DFT results

B20 CrGe (P2₁3, cubic)
functional: MACE-MPA-0 (machine-learned potential)
lowest optical phonon at the zone centre (negative if imaginary): 108.5 cm⁻¹

Ni₆RhPt₃ (P2₁/m, monoclinic)
functional: r²SCAN
calculated band gap with spin-orbit coupling: 0.00 eV

Sr₂Sn₂Bi (Cmmm, orthorhombic)
functional: r2SCAN+rVV10
resistivity times mean free path along worst axis: 50.5 ×10⁻¹⁶ Ω m²

ZrPd₆In (P4/mmm, tetragonal)
functional: r²SCAN
volume: 16 Å³ per atom

spinel ZnGa2O4 (Fd-3m), (111) surface, ending in half a plane of Ga over Zn
functional: r²SCAN
outer atoms move out from slab middle (Ga): -0.25 Å

RuO2 on AlP(001)
functional: r²SCAN
interface energy: -4.30 J/m²

GdTaN₂ (P6₃/mmc, hexagonal)
functional: r²SCAN
remark: the magnetic order is undecided
magnetic moment: 1.8 μB per atom

AuSn₂Sb (R-3m, rhombohedral)
functional: PET-OMat-S (machine-learned potential)
volume: 27 Å³ per atom

SrAgTe₂Se₄ (I-42m, tetragonal)
functional: r2SCAN+rVV10
field gradient Vzz (Te): -57.8 ×10²¹ V/m²
field gradient's asymmetry (Te): 0.00
field gradient Vzz (Se): 37.3 ×10²¹ V/m²
field gradient's asymmetry (Se): 0.33

Ba₂HfTiO₆ (P4mm, tetragonal), V_Hf (q = 0) defect
functional: r²SCAN
change of the net moment by a vacancy: 2 μB

HgP₂ (Pna2₁, orthorhombic), O_P defect, at (0.01, 0.73, 0.15), Wyckoff 4a
functional: r2SCAN with HSE06 band edges
zero phonon line (electron capture at charge 0): 1.08 eV
relaxation energy (electron capture at charge 0): 0.44 eV
mean phonon energy (electron capture at charge 0): 28 meV
classical barrier to nonradiative capture (electron capture at charge 0): 0.24 eV
emission peak if radiative (electron capture at charge 0): 0.64 eV
emission width at 300 K (electron capture at charge 0): 0.37 eV

Li₂Sb(CO₃)(PO₄) (P2₁/m, monoclinic)
functional: r²SCAN
quadrupole coupling size (Sb): 371 MHz
highest NQR line (Sb): 111 MHz
field gradient Vzz (C): 2.96 ×10²¹ V/m²
field gradient's asymmetry (C): 0.54
field gradient Vzz (P): -2.91 ×10²¹ V/m²
field gradient's asymmetry (P): 0.13

CsPHS₃ (Cm, monoclinic)
functional: r2SCAN+rVV10
volume: 25 Å³ per atom

LiCuZnAl2S5 (C2221), P on S's site
functional: r2SCAN, against HSE06's band edges
dopant acceptor level above the valence-band top: 0.48 eV
defect's deepest level, from the nearer band edge: 0.48 eV

CuMnRhO4 (Imma)
functional: HSE06+D3
formation energy: -1.1 eV per atom

RbNaYCl₅ (C2/c, monoclinic)
functional: r2SCAN+rVV10
electron effective mass: 2.10 electron masses

P4₂/m PdS (001)/Fm-3m LuN (100) interface
functional: r2SCAN+rVV10 with HSE06 band edges
valence offset (film less substrate): -0.66 eV
conduction offset (film less substrate): -0.84 eV

BaAg2Te2 (I4/mmm)
functional: r2SCAN+rVV10 shifted to the HSE06 gap
refractive index at long wavelengths: 3.01
electronic permittivity: 9.06
refractive index at 589 nm: 3.58
birefringence at long wavelengths: 0.319
birefringence at 589 nm: 1.094
onset of direct absorption at 1 per μm: 1.55 eV

BaBiNbO₆ (P-31c, trigonal)
functional: r²SCAN
field gradient Vzz (O): 7.16 ×10²¹ V/m²
field gradient's asymmetry (O): 0.29
quadrupole coupling size (O): 4.43 MHz
highest NQR line (O): 1.31 MHz

BaGeOF₄ (Pbcm, orthorhombic), K_Ba defect, Δμ at the growth limit of lowest defect ΔH_f
functional: r2SCAN with HSE06 band edges
remark: further charges may be stable
formation energy with Fermi level at valence band top (charge 0): 1.51 eV
formation energy with Fermi level at valence band top (charge -1): 3.24 eV

C₁₄H₁₀N₄O₄ (P-1, triclinic)
functional: r2SCAN+rVV10
calculated smallest direct gap: 2.860 eV

V₄SiSe₄S₄ (F-43m, cubic)
functional: r2SCAN+U and PBEsol+U
electronic permittivity: 11.2
ionic permittivity: 1.76
refractive index: 3.35
birefringence: 0.088
reflectance below the gap: 0.292
electronic polarisability: 48.6 Å³ per formula unit

Mo(110) on TaB(101) (CrB structure)
functional: r2SCAN+rVV10
work of separation: 4.65 J/m²
work of adhesion (at most twice the metal's surface energy): 4.65 J/m²
contact angle: 68 degrees
spacing: 1.85 Å

RaFe2S3 (Amm2)
functional: HSE06
calculated least direct gap: 2.16 eV
calculated band gap with spin-orbit coupling: 2.15 eV

MgZn₂Ga₂ (I4/mmm, tetragonal)
functional: r²SCAN
quadrupole coupling size (Zn): 16.8 MHz
highest NQR line (Zn): 5.05 MHz
field gradient Vzz (Ga): -1.70 ×10²¹ V/m²
field gradient's asymmetry (Ga): 0.00
quadrupole coupling size (Ga): 7.04 MHz
highest NQR line (Ga): 3.52 MHz

IrCo₅ (P-62m, hexagonal)
functional: r2SCAN-L
magnetic moment: 1.5 μB per atom

Be(H₂PO₂)₂ (P4₁2₁2, tetragonal)
functional: r2SCAN and r2SCAN+rVV10
largest Pockels coefficient: 0.04 pm/V
largest n3r: 0.14 pm/V
largest n3r over the permittivity along the field: 0.04 pm/V

AgPuTe₂ (P-42₁m, tetragonal)
functional: r2SCAN+rVV10
site moments (Pu): 4.93 μB
site moments (Te): -0.08 μB

Zn₀.₁₈₇₅Cd₀.₈₁₂₅Se₀.₅₆₂₅Te₀.₄₃₇₅–Hg₀.₆₂₅Mg₀.₃₇₅Se heterointerface on a (001) GaSb substrate
functional: HSE06 with spin–orbit coupling
electron barrier from the first layer into the second: -0.608 eV
hole barrier from the first layer into the second: 0.327 eV
calculated first layer's gap: 1.203 eV
calculated second layer's gap: 0.922 eV

Ca2Ga2O5 (Ima2)
functional: r²SCAN
rms displacement along one axis at 298 K (Ca): 0.082 Å
rms displacement along one axis at 298 K (Ga): 0.069 Å
rms displacement along one axis at 298 K (O): 0.084 Å

Mn₃NpO₆F₂ (C2/m, monoclinic)
functional: r2SCAN+U
energy above hull: 51 meV/atom
density: 6.01 g/cm³
formation energy with spin-orbit coupling: -2.588 eV/atom

orthorhombic perovskite ScVO₃(001) surface, 5.0 Å thick film
functional: r²SCAN
magnetic moment: 0.4 μB per atom